When FeScF6 in R-3 is calculated with r²SCAN+rVV10, the harmonic mean of the directional hole effective masses is 2.310 m0 and the largest local spin magnetic moment μ_spin is 4.195 Bohr magnetons.
When the (1-10) surface of Sr2CoWO6 in P-1 (ending in half a plane of Co over SrO2) is calculated with r²SCAN+U, the unoccupied surface-state position below the conduction band edge is 0.26 eV and the isotropic surface stress f (tensile positive) is -1.0 N/m.
We ran DD-RSH-CAM on a native N interstitial in monoclinic N3ScW in P21/m, monoclinic (remark: further charges may be stable) and found that its transition level ε(-1/-3) measured from the VBM is 2.86 eV and its transition level ε(-1/-3) measured down from the CBM is 0.04 eV.
We ran r2SCAN meta-GGA on tetragonal BaCdOS in I-4m2, tetragonal and found that its ΔEf is -1.81 eV per atom.
We ran DFT (PBEsol) on tetragonal MgRh2Si in P4/mmm, tetragonal and found that its N(E) within ~0.2 eV of EF is 0.367 states/eV per atom, its ⟨vF⟩ is 4.888 10⁵ m/s, its GH is 71.07 GPa, its Young's modulus (Voigt–Reuss–Hill average) is 185.5 GPa, its elastic stiffness coefficient c11 is 333.5 GPa and its elastic stiffness coefficient c12 is 94.38 GPa.
When trigonal Br6KNaPu in P-31c, trigonal is calculated with r²SCAN+U, the opposite-spin valence band edge below the VBM is 0.18 eV and the opposite-spin conduction band edge above the CBM is 1.17 eV.
We ran r²SCAN with HSE06 band edges on a substitutional Mg impurity at the Y site in monoclinic La2O6RhY in P21/c, monoclinic (in the growth limit that most favours this defect) (remark: further charges may be stable) and found that its energy of defect formation with the Fermi level at the gap centre is -0.89 eV.
We ran r2SCAN meta-GGA on tetragonal Ir4Mg8Sr in I4/mmm, tetragonal and found that its principal component of the electric field gradient at the strontium site is 2.70 ×10²¹ V/m², its ηQ(Sr) is 0.00, its magnitude of e²qQ/h at the Sr site is 19.9 MHz and its frequency of the uppermost Sr NQR line is 3.32 MHz.
We ran r²SCAN with spin–orbit coupling on free carriers (electrons) in hexagonal K6MgO4 in P63mc, hexagonal and found that its thermoelectric power (TEP) at 900 K with doping of 1e+18 per cubic centimetre is -568 μV K⁻¹, its thermoelectric power (TEP) at 900 K with doping of 1e+19 per cubic centimetre is -371 μV K⁻¹, its thermoelectric power (TEP) at 900 K with doping of 1e+20 per cubic centimetre is -184 μV K⁻¹ and its thermoelectric power (TEP) at 900 K with doping of 1e+21 per cubic centimetre is -49 μV K⁻¹.
When orthorhombic As4K7Ta in Pmn21, orthorhombic is calculated with r²SCAN+rVV10 and r²SCAN (remark: signs depend on the cell's orientation), the piezoelectric charge coefficient d15 is -5.0 pC/N, the piezoelectric charge coefficient d24 is 6.6 pC/N, the piezoelectric charge coefficient d31 is -1.0 pC/N, the piezoelectric charge coefficient d32 is 7.7 pC/N and the piezoelectric charge coefficient d33 is -12.7 pC/N.
When triclinic C12H8FN3 in P-1, triclinic is calculated with r²SCAN+rVV10, the K/G is 2.05, the speed of sound (longitudinal) is 3.77 km s⁻¹, the shear sound velocity is 2.05 km s⁻¹, the average sound velocity is 2.29 km s⁻¹, the Debye temperature TD is 323 K and the glass limit of κ_lat is 0.98 W/m·K.
When β-AlCaF6Na is calculated with r2SCAN meta-GGA (remark: signs depend on the cell's orientation), the electronic term of the EO tensor element r11 is -0.28 pm/V and the electronic term of the EO tensor element r41 is 0.00 pm/V.
When RhPt in P4/nmm is calculated with OFR2, the N(E) within ~0.2 eV of EF is 1.542 states/eV per atom and the ⟨vF⟩ is 3.566 10⁵ m/s.
When spinel MgV2O4 in Fd-3m (-0.8% uniaxial strain along [001]) is calculated with r2SCAN meta-GGA (remark: not the ground state; doubtful: the result may have an error that comes from the set-up or the analysis), the wavenumber of the lowest-lying optical phonon at the Brillouin zone centre (negative if imaginary) is -1377 cm⁻¹.
We ran HSE06+BSE on Ca2LaTaO6 in R-3 (-0.8% biaxial strain in the (0001) plane) (remark: doubtful) and found that its EB of the lowest-lying direct exciton is 0.975 eV, its energy of the first bright exciton is 4.769 eV and its 589 nm refractive index with excitonic contributions included is 2.150.
We ran r2SCAN meta-GGA on Li2AgNbS4 in Pmn21 and found that its electron effective mass along a is 1.6 m0, its effective mass of electrons along the crystallographic c axis is 2.9 m0 and its effective mass of electrons along the crystallographic b axis is 8.0 m0.
We ran PBEsol+DMFT at 600 K with a fixed double counting on tetragonal AlCo4HfMoZn in P4/mmm, tetragonal (double counting: fixed, bands: pbesol, kelvin: 600) and found that its share of the density of states projected onto magnetic ions at the poorer gap edge in dynamical mean-field theory (0 if there is no gap or a wide band sets it) is 0.00 %.
When tetragonal CuPd3Zr2 (100) in P4mm, tetragonal (terminated by half a layer of ZrPd2 over ZrPdCu) is calculated with r2SCAN meta-GGA, the specific surface energy is 2.17 J m⁻².
When monoclinic Al2Mg3P4 in C2/c, monoclinic is calculated with DFT (PBEsol), the computed smallest direct gap is 1.448 eV.
We ran r²SCAN+rVV10 with HSE06 band edges on N on Te's site in BaYAgTe3 in Cmcm (site 4c at 0 0.08 0.25) and found that its transition level ε(0/-1) measured from the VBM is 0.02 eV and its transition level ε(0/-1) measured down from the CBM is 1.34 eV.
We ran r2SCAN meta-GGA on Ce2NbReN6 in P21/c and found that its ΔEf is -1.18 eV per atom.
When Fd-3m Ge(110) on P-4m2 Ga2AsP(100) [zincblende (110)] is calculated with r²SCAN+rVV10, the work of separation (WoS) is 2.28 J m⁻², the shortest interatomic distance across the interface is 2.36 Å and the potential energy step across the interfacial dipole layer is 0.10 eV.
We ran r2SCAN meta-GGA on GeNb2O6 in R3m and found that its me* (∥ ab) is 2.3 m0.
When rhombohedral Cr3InMn2Se8 in R-3m, rhombohedral is calculated with r²SCAN with spin–orbit coupling, the orbital magnetic moment of chromium with spins along c is -0.004 Bohr magnetons.
We ran r2SCAN meta-GGA on tetragonal Al4Pt3RuY2 in P-4m2, tetragonal and found that its avg. Bader vol. (Y) is 15.5 Å3, its avg. Bader vol. (Ru) is 24.7 Å3, its avg. Bader vol. (Pt) is 32.9 Å3 and its avg. Bader vol. (Al) is 6.8 Å3.
When Rb2MgPu2Se6 in C2/m is calculated with r²SCAN+rVV10, the average QTAIM charge of Rb is 0.81 e, the average QTAIM charge of Mg is 1.69 e, the average QTAIM charge of Pu is 1.84 e and the average QTAIM charge of Se is -1.17 e.
When a substitutional Al impurity at the Ge site (next to 4 Co, 1 Pd and 4 Pt) in tetragonal Co2Ge2PdPt in P4mm, tetragonal (substituted fraction x = 1/8) is calculated with DFT (PBEsol), the N(E) within ~0.4 eV of EF is 0.969 states/eV per atom, the degree of spin polarisation around EF is -43.03 %, the total spin moment ms of the cell is 4.597 Bohr magnetons and the largest local spin magnetic moment μ_spin is 0.778 Bohr magnetons.
When tetragonal F4HgYb in P4/mmm, tetragonal is calculated with r2SCAN meta-GGA, the real part of the relative permittivity at 633 nm is 2.0 and the dielectric loss factor ε″ at 633 nm wavelength is 0.60.
When amorphous silicon aluminum oxide (Si0.63Al0.37O1.815) is calculated with r2SCAN meta-GGA (remark: a learned potential made the glass), the static dielectric constant is 4.784.
We ran MS2 on jalpaite (Ag3CuS2) and found that its ΔEf is 0.00 eV per atom.
When tetragonal FSbSrZn (100) in P4/nmm, tetragonal (terminated by FSbSrZn over FSbSrZn, from the bulk band edges) is calculated with r2SCAN meta-GGA, the E_vac − E_CBM is 3.21 eV.
We ran r2SCAN meta-GGA on Hf4Nb4Mo in I4/mmm and found that its unit-cell parameter a is 10.21 Å, its lattice constant c is 3.346 Å, its density is 11.24 g/cm^3, its mean nearest-neighbour distance is 2.807 Å, its shortest Mo nearest-neighbour distance is 2.818 Å and its maximum distance from Mo to its first-shell neighbors is 2.818 Å.